r2SCAN+U gives Mg14CoMnO16 [Pmmm] an energy offset ΔE to the next same-spin valence band of 0.12 eV.
r²SCAN predicts that LaCuO3 [Pm-3m] has an energy offset ΔE to the next same-spin valence band of 0.00 eV.
r²SCAN predicts that vaterite-type gadolinium borate [C2/c] has an energy offset ΔE to the next same-spin valence band of 0.05 eV.
r2SCAN+rVV10 gives RbLiPu₂Se₄ [Cmcm] an energy offset ΔE to the next same-spin valence band of 0.00 eV.
r2SCAN+U predicts that BaCdNiF₆ [P3̄1c] has an energy offset ΔE to the next same-spin valence band of 0.00 eV and an energy spacing ΔE between the α- and β-spin valence-band tops of 0.11 eV.
r2SCAN+U predicts that zircon-type neodymium chromate(V) has an energy offset ΔE to the next same-spin valence band of 2.25 eV.
r²SCAN gives AgCd₂PuO₆ [R3] an energy offset ΔE to the next same-spin valence band of 0.08 eV.
r²SCAN predicts that Na₃Np₄O₁₂ [C2/c] has an energy offset ΔE to the next same-spin valence band of 0.00 eV.
r2SCAN+U predicts that NiTi₂O₅ [Cmcm] has an energy offset ΔE to the next same-spin valence band of 0.43 eV.
r²SCAN gives Ba2AgTeO6 [I4/m] an energy offset ΔE to the next same-spin valence band of 0.20 eV.
r2SCAN+rVV10 predicts that CsGdZnTe3 [Cmcm] has an energy offset ΔE to the next same-spin valence band of 0.09 eV.
r2SCAN+rVV10 gives Cs2OsCl5F [I4mm] an energy offset ΔE to the next same-spin valence band of 0.48 eV.
r²SCAN gives NaCr2PaO8 [I-4m2] an energy offset ΔE to the next same-spin valence band of 0.00 eV.
r2SCAN+U predicts that ZnFeIrO₆ [P3̄1c] has an energy offset ΔE to the next same-spin valence band of 0.00 eV.
r2SCAN+U predicts that NiSc₂SnO₆ [R3] has an energy offset ΔE to the next same-spin valence band of 0.00 eV.
r²SCAN gives Rb₂CmTe₃O₁₂ [C2/m] an energy offset ΔE to the next same-spin valence band of 0.30 eV.
r2SCAN+rVV10 predicts that SrEu₂I₆ [P3̄1m] has an energy offset ΔE to the next same-spin valence band of 0.00 eV and an energy spacing ΔE between the α- and β-spin valence-band tops of 2.58 eV.
r2SCAN+U+rVV10 gives RbKFe₂I₈ [C2/m] an energy offset ΔE to the next same-spin valence band of 0.00 eV.
r²SCAN gives SrCa2NpN4 [Imma] an energy offset ΔE to the next same-spin valence band of 0.15 eV.
r2SCAN+U predicts that NaNi(SO₄)F [C2/c] has an energy offset ΔE to the next same-spin valence band of 0.00 eV.
r2SCAN+U gives Li4CoCr3O8 [P2/m] an energy offset ΔE to the next same-spin valence band of 0.06 eV.
r2SCAN+U predicts that Zn₂Fe₃VO₈ [C2/m] has an energy offset ΔE to the next same-spin valence band of 0.09 eV.
r²SCAN predicts that Ba₂LaCu₂TaO₈ [P4/mmm] has an energy offset ΔE to the next same-spin valence band of 0.00 eV.
r²SCAN gives Mg₆CrN₅ [P6₃/mcm] an energy offset ΔE to the next same-spin valence band of 0.69 eV.